| crystal | space group | method | remark | result |
|---|---|---|---|---|
| Sc4Mg3Bi | C2/m, #12 | r2SCAN | - | stiffness matrix element C11 92.4 GPa; stiffness matrix element C12 45.7 GPa; stiffness matrix element C13 22.6 GPa; stiffness matrix element C22 79.1 GPa; stiffness matrix element C23 34.8 GPa; stiffness matrix element C33 106 GPa |
| K4B10O15(OH)4 | C2/c | r2SCAN | - | stiffness matrix element C44 19.5 GPa; stiffness matrix element C55 31.7 GPa; stiffness matrix element C66 21.2 GPa; stiffness matrix element C15 21.3 GPa; stiffness matrix element C25 -7.8 GPa; stiffness matrix element C35 15.7 GPa |
| Bi3SbSe6 | P21/m, #11 | r2SCAN+rVV10 | - | stiffness matrix element C11 51.2 GPa; stiffness matrix element C12 20.9 GPa; stiffness matrix element C13 22.2 GPa; stiffness matrix element C22 76.4 GPa; stiffness matrix element C23 17.3 GPa; stiffness matrix element C33 38.7 GPa |
| Sc2RuPdGa4 | Amm2 | r2SCAN | elastically unstable | stiffness matrix element C44 -1.1 GPa; stiffness matrix element C55 55.4 GPa; stiffness matrix element C66 73.8 GPa |
| Ti2Cr4Si5 | Ibam, #72 | r2SCAN | - | stiffness matrix element C44 127 GPa; stiffness matrix element C55 113 GPa; stiffness matrix element C66 137 GPa |
| AgCrP2Se6 | C2, #5 | r2SCAN+rVV10 and PBEsol+U | - | stiffness matrix element C46 -0.7 GPa |
| Y5ZrZn6 | Cmmm | r2SCAN | - | stiffness matrix element C44 52.9 GPa; stiffness matrix element C55 52.3 GPa; stiffness matrix element C66 21.6 GPa |
| NaCa4(BO3)3 | Ama2 | r2SCAN | - | stiffness matrix element C11 186 GPa; stiffness matrix element C12 68.1 GPa; stiffness matrix element C13 71.0 GPa; stiffness matrix element C22 136 GPa; stiffness matrix element C23 53.0 GPa; stiffness matrix element C33 185 GPa |
| ZrMn2 | P63/mmc, #194 | r2SCAN | - | stiffness matrix element C11 194 GPa; stiffness matrix element C12 33.2 GPa; stiffness matrix element C13 28.7 GPa; stiffness matrix element C33 196 GPa; stiffness matrix element C44 76.3 GPa |
| K3NaZr2Te6 | C2/m, #12 | r2SCAN+rVV10 | - | stiffness matrix element C44 21.0 GPa; stiffness matrix element C55 20.6 GPa; stiffness matrix element C66 18.6 GPa; stiffness matrix element C15 -7.3 GPa; stiffness matrix element C25 8.0 GPa; stiffness matrix element C35 1.0 GPa |
| C4H11ClSi | Pna21 | r2SCAN+rVV10 | - | stiffness matrix element C11 13.3 GPa; stiffness matrix element C12 5.1 GPa; stiffness matrix element C13 6.8 GPa; stiffness matrix element C22 12.3 GPa; stiffness matrix element C23 4.6 GPa; stiffness matrix element C33 15.6 GPa |
| C11H12N4O3S | P-1, #2 | r2SCAN+rVV10 | - | stiffness matrix element C11 21.4 GPa; stiffness matrix element C12 17.1 GPa; stiffness matrix element C13 16.0 GPa; stiffness matrix element C22 35.0 GPa; stiffness matrix element C23 17.7 GPa; stiffness matrix element C33 22.5 GPa |
| CuSeO3 | P-1, #2 | r2SCAN | - | stiffness matrix element C45 7.6 GPa; stiffness matrix element C46 -0.1 GPa; stiffness matrix element C56 2.6 GPa |
| GeIrSe | P21 | r2SCAN | - | stiffness matrix element C46 -22.4 GPa |
| Ca2Ni3ZnAs4 | P-4m2, #115 | r2SCAN | - | stiffness matrix element C11 143 GPa; stiffness matrix element C12 66.9 GPa; stiffness matrix element C13 75.8 GPa; stiffness matrix element C33 162 GPa; stiffness matrix element C44 43.7 GPa; stiffness matrix element C66 28.8 GPa |
| NaTlS2 | R-3m | r2SCAN | - | stiffness matrix element C11 80.8 GPa; stiffness matrix element C12 46.7 GPa; stiffness matrix element C13 24.7 GPa; stiffness matrix element C33 67.3 GPa; stiffness matrix element C44 22.2 GPa; stiffness matrix element C14 -4.1 GPa |
| HfZrPd | I4mm, #107 | r2SCAN | - | stiffness matrix element C11 223 GPa; stiffness matrix element C12 86.3 GPa; stiffness matrix element C13 114 GPa; stiffness matrix element C33 154 GPa; stiffness matrix element C44 67.3 GPa; stiffness matrix element C66 52.7 GPa |
| DyCo(CN)6 | P63/mmc | r2SCAN | - | stiffness matrix element C11 62.7 GPa; stiffness matrix element C12 48.4 GPa; stiffness matrix element C13 56.2 GPa; stiffness matrix element C33 79.9 GPa; stiffness matrix element C44 41.9 GPa |
| CuNi2Te4 | Fd-3m, #227 | r2SCAN | - | stiffness matrix element C11 106 GPa; stiffness matrix element C12 58.9 GPa; stiffness matrix element C44 29.3 GPa |
| BaAg2HfS4 | I222, #23 | r2SCAN+rVV10 and r2SCAN | - | stiffness matrix element C44 11.7 GPa; stiffness matrix element C55 8.9 GPa; stiffness matrix element C66 18.8 GPa |
| SrLaY2Co | P4/mmm, #123 | r2SCAN | - | stiffness matrix element C11 72.0 GPa; stiffness matrix element C12 17.0 GPa; stiffness matrix element C13 21.0 GPa; stiffness matrix element C33 59.5 GPa; stiffness matrix element C44 23.7 GPa; stiffness matrix element C66 19.5 GPa |
| Y3GaC | Imma, #74 | r2SCAN | - | stiffness matrix element C44 53.4 GPa; stiffness matrix element C55 59.1 GPa; stiffness matrix element C66 58.9 GPa |
| Hf2NbFe | P4/mmm, #123 | r2SCAN | - | stiffness matrix element C11 243 GPa; stiffness matrix element C12 87.0 GPa; stiffness matrix element C13 102 GPa; stiffness matrix element C33 188 GPa; stiffness matrix element C44 69.1 GPa; stiffness matrix element C66 34.0 GPa |
| La6CoRu | R-3 | r2SCAN | - | stiffness matrix element C11 50.1 GPa; stiffness matrix element C12 25.0 GPa; stiffness matrix element C13 21.0 GPa; stiffness matrix element C33 65.3 GPa; stiffness matrix element C44 10.0 GPa; stiffness matrix element C14 -1.9 GPa |